DFT results

Crystal  Space group  Functional  Remark  Magnetic moment [μB/formula unit]
cubic TiCoCuIn  F-43m  r2SCAN  -  0.00
orthorhombic Fe$_{6}$B$_{5}$C  Amm2  r2SCAN  -  12.59
corundum divanadium trioxide  R-3c  PBEsol  other calculations of this phase find no net moment  2.17
monoclinic CoIrAl$_{6}$  Cm  r2SCAN  another spin order may be lower  1.47
LiTaW3Si8N16  R3m  r2SCAN  -  0.00
Cs2Te2S  P21  r2SCAN+rVV10  -  0.00
tetragonal LuZnAlH  P4/nmm  r2SCAN  -  0.00
monoclinic Na$_{2}$Li$_{2}$MoO$_{4}$  C2/m  HSE06  another spin order may be lower  2.00